First-principles data

Calculations on MnBeCl₄ (Cmcm) with r²SCAN+rVV10 yield a net magnetic moment μ of 0.00 Bohr magnetons per atom.

Calculations on Nb₂HfScC₄ (R3m) with DFT (r2SCAN) yield a V/N of 11.8 A^3/atom.